Within r2SCAN+rVV10 shifted to the HSE06 gap, Br$_6$InSb (#5) is found to have a refractive index at 589 nm (nearly perpendicular to the ab plane) of 2.30, a refractive index at 589 nm (at 5° from a) of 2.35 and a refractive index at 589 nm (along b) of 2.36. the (010) Ge$_4$La$_3$Pt$_2$ surface (#12) (slab thickness = 4.3 Å) was studied in HSE12s (remark: doubtful: it includes the strain energy of another functional's geometry), where its surface energy equals 1.2 J/m². Mo$_2$FeB$_2$ (molybdenum iron boride) (#71) was studied in r²SCAN, where its permittivity at 633 nm (ε1) equals -0.78 and its permittivity at 633 nm (ε2) equals 27. Within r²SCAN, CCrGaTa (#186) is found to have a log moment slope with log volume of 1.19 and a hydrostatic bulk modulus of 169 GPa. Within r2SCAN+rVV10 with HSE06 band edges, monolayer MoSSe (Se side down) on Zr(0001) (remark: the sheet didn't stay whole; this method failed a lab check: a barrier's change between two contacts, against spectra) is found to have an electron barrier of 0.679 eV and a hole barrier of 1.27 eV. Within HSE06 + spin-orbit coupling, RhAs$_2$ (rhodium diarsenide) (#14) is found to have a undoped Seebeck coefficient (best conducting, 600 K) of 274 μV/K, a undoped Seebeck coefficient (best conducting, 900 K) of 163 μV/K, a undoped Seebeck coefficient (second, 600 K) of 55 μV/K, a undoped Seebeck coefficient (second, 900 K) of 69 μV/K, a undoped Seebeck coefficient (third, 600 K) of 213 μV/K and a undoped Seebeck coefficient (third, 900 K) of 197 μV/K. C$_{16}$H$_{10}$Cl$_4$O$_6$Zn (#2) was studied in r2SCAN+rVV10, where its field gradient Vzz (Zn) equals 2.70 ×10²¹ V/m², its field gradient's asymmetry (Zn) equals 0.72, its quadrupole coupling size (Zn) equals 7.97 MHz and its highest NQR line (Zn) equals 2.21 MHz. Fe–Si–B–P metallic glass (63 at.% Fe, 14 at.% Si, 5 at.% B and 18 at.% P) was studied in r²SCAN (remark: a learned potential made the glass), where its harmonic heat capacity (500 K) equals 0.524 J/(g K) and its harmonic heat capacity (600 K) equals 0.532 J/(g K). Within r²SCAN, the (001) N$_4$TaTi$_4$ surface (#87) is found to have a work function of 2.9 eV. CH$_3$N$_2$ORb (#61) was studied in r2SCAN+rVV10, where its mean Bader charge (Rb) equals 0.87 e, its mean Bader charge (C) equals 1.86 e, its mean Bader charge (O) equals -1.33 e, its mean Bader charge (N) equals -1.32 e and its mean Bader charge (H) equals 0.41 e. Ge$_2$NiPdSr (#119) was studied in r²SCAN, where its field gradient Vzz (Ge) equals 8.01 ×10²¹ V/m², its field gradient's asymmetry (Ge) equals 0.19, its quadrupole coupling size (Ge) equals 38.0 MHz and its highest NQR line (Ge) equals 6.31 MHz. Within GAM, a W$_\text{Ta}$ center (10-fold site) in RuSi$_2$Ta$_2$ (#12) (1-in-12 replacement) is found to have a density of states within about 0.4 eV of the Fermi level of 0.460 states/eV per atom.